Simulation summary

crystal, space group, case, theory, remark, result
orthorhombic AlBN2, #25, at 4 GPa, rev-vdW-DF2, -, atomic volume 9.9 Å3/atom
Sc2Te3(001) (Fddd)/Cs2PtCl6(110) (Fm-3m) heterointerface, -, -, r2SCAN+rVV10 with HSE06 band edges, -, VBM of the film relative to the substrate 2.94 eV; CBM of the film relative to the substrate 0.12 eV
zinc blende ZnSe, -, "fluorine interstitial migration, charge state -1", RPA+ on HSE06's orbitals, this method missed its lab check, migration barrier in all three dimensions 1.29 eV
TiIBr2, Amm2, -, r2SCAN+U+rVV10, -, absolute value of the spin moment μS at the Ti site (SOC included) 0.82 μ_B
orthorhombic SrO3, #41, "nitrogen on the oxygen site (N_O), site 4a at 0 0 0.47, in equilibrium with the phases into which the crystal would decompose", r2SCAN with HSE06 band edges, -, formation energy ΔEf with the Fermi level at the center of the bandgap 2.12 eV
monoclinic K2Li2PbO4, #12, -, HSE06, -, atomic volume 13.5 Å3/atom
tetragonal Rb2KCuF6, #87, -, r2SCAN, -, number of electrons in occupied 2p states per F atom 5.7; occupied F 2p band center relative to the valence band maximum -1.61 eV
Sr4Ag3Bi8, P-4m2, -, r2SCAN+rVV10, -, "hyperbolic window width 0.00 eV; mean ε2 over 800–2500 nm (interband only, no Drude term) 34"
Cu3AgCl4, I-42m, "+1.6% biaxial strain in the (001) plane, other dimensions held", HSE06, -, ⟨dNN⟩ 2.418 Å; shortest Cu–X distance (X in the first shell) 2.384 Å; longest Cu bond length in the first coordination shell 2.397 Å
hexagonal LaVGe3, #194, -, r2SCAN, -, formation enthalpy -0.64 eV/atom
monoclinic FeTa2Se6, #12, -, HSE06, -, calculated bandgap energy 0.00 eV
hexagonal BeAl2C2, #194, -, r2SCAN, -, total magnetic moment per atom 0.00 μB per atom
orthorhombic La2ZrO5, #62, -, r2SCAN, -, "m*h,∥c 2.4 m₀; effective mass of holes in the a direction 4.2 m₀; b-axis hole mass mh,b 8.4 m₀"
triclinic Ni8GaP2, #2, -, r2SCAN, -, absorptive part of the interband relative permittivity at 3 eV 11; absorptive part of the interband relative permittivity at 5 eV 7.7
triclinic KSb2(PO4)(SO4)2, #2, p-type transport, r2SCAN + SOC, "The holes are so heavy that they may hop rather than move in bands, which the calculation assumes", (S²σ/τ)_max at T = 300 K 8.3 ×10¹⁰ W/(m K² s); (S²σ/τ)_max at T = 600 K 9.1 ×10¹⁰ W/(m K² s); (S²σ/τ)_max at T = 900 K 9.8 ×10¹⁰ W/(m K² s)
SnSb3Se6, P21/m, -, r2SCAN+rVV10, -, number of electrons in occupied 4p states per Se atom 4.4; occupied Se 4p band center relative to the Fermi level -2.72 eV
C10H6Br2O, P212121, -, r2SCAN+rVV10, -, electric field gradient (EFG) Vzz at oxygen nuclei 15.2 ×10²¹ V/m²; O quadrupolar asymmetry parameter ηQ 0.74; absolute value of eQV_zz/h at the oxygen nucleus 9.39 MHz; O NQR frequency ν_NQR (highest line) 2.59 MHz
AlAs, F-43m, "Hf migration by the vacancy mechanism, zinc-blende, on Al's site, paired with a vacancy of Al, charge -2", HSE06, -, energy barrier for three-dimensional migration 1.89 eV; highest saddle-point energy for solute jumps 0.52 eV
YCu3P2, P-3m1, -, r2SCAN, -, total magnetic moment per atom 0.00 μB per atom
tetragonal FeRuO4, #109, -, r2SCAN+U, -, "Pugh's ratio B/G 2.38; longitudinal sound velocity 7.55 km/s; transverse sound velocity 3.92 km/s; average sound velocity 4.38 km/s; θD 596 K; κL,min 1.8 W m⁻¹ K⁻¹"
monoclinic C14H12F2MnO6, #14, -, r2SCAN+rVV10, -, number of electrons in occupied 2p states per O atom 4.8; occupied O 2p band center relative to the valence band maximum -4.99 eV; number of electrons in occupied 2p states per F atom 5.0; occupied F 2p band center relative to the valence band maximum -6.95 eV
trigonal Ba3Ho2WO9, #164, -, r2SCAN, -, electric field gradient (EFG) Vzz at tungsten nuclei 2.88 ×10²¹ V/m²; W quadrupolar asymmetry parameter ηQ 0.00
a-Ca0.68Ti0.2Mg0.12, -, -, r2SCAN, a learned potential made the glass; the alloy has partly unmixed; this method failed its lab check, κ_total(100 K) 2.75 W m⁻¹ K⁻¹; κ_total(150 K) 3.97 W m⁻¹ K⁻¹; κ_total(200 K) 5.15 W m⁻¹ K⁻¹; κ_total(250 K) 6.30 W m⁻¹ K⁻¹; κ_total(400 K) 9.73 W m⁻¹ K⁻¹; κ_total(500 K) 12.0 W m⁻¹ K⁻¹
cubic NaK3ZrSe4, #215, on the lattice of NaAg3ZrSe4, r2SCAN, -, min. optical phonon freq. at Γ (imag. as negative) -109.9 cm⁻¹; average electronic part of the relative permittivity 4.058; orientationally averaged refractive index in the long-wavelength limit 2.014; birefringence n∥ − n⊥ relative to the optic axis 0.000
Pu, Fddd, "+3.6% biaxial strain in the (010) plane, other dimensions held", PBEsol, -, min. optical phonon freq. at Γ (imag. as negative) 121.1 cm⁻¹
Y2Co2Zn15, R-3m, -, r2SCAN, -, formation enthalpy -0.22 eV/atom
VN(100) (Fm-3m) on a Mg2Si(110) (Fm-3m) substrate, -, -, r2SCAN+rVV10, this method failed a lab check: work of separation, separation work 1.11 J/m^2
orthorhombic CsCuNpTe3, #63, -, r2SCAN+rVV10, -, electric field gradient (EFG) Vzz at cesium nuclei 4.03 ×10²¹ V/m²; Cs quadrupolar asymmetry parameter ηQ 0.72; absolute value of eQV_zz/h at the cesium nucleus 0.334 MHz; Cs NQR frequency ν_NQR (highest line) 0.068 MHz; electric field gradient (EFG) Vzz at copper nuclei -0.37 ×10²¹ V/m²; Cu quadrupolar asymmetry parameter ηQ 0.11
orthorhombic Sr3In4Pb, #63, electrons in the conduction band, HSE06 + SOC, -, "Seebeck coefficient (1e+18 cm⁻³ doping, 300 K) 2 μV K⁻¹; Seebeck coefficient (1e+19 cm⁻³ doping, 300 K) 2 μV K⁻¹; Seebeck coefficient (1e+20 cm⁻³ doping, 300 K) 2 μV K⁻¹; Seebeck coefficient (1e+21 cm⁻³ doping, 300 K) -11 μV K⁻¹"
orthorhombic CoCu4Al7, #35, at 16 GPa, PBEsol, -, atomic volume 12.4 Å3/atom
ScCu2Al3, P6/mmm, -, r2SCAN+SOC, -, formation enthalpy -0.39 eV/atom
tetragonal MgPd6Pt, #123, -, r2SCAN, -, absorptive part of the interband relative permittivity at 3 eV 11; absorptive part of the interband relative permittivity at 5 eV 5.1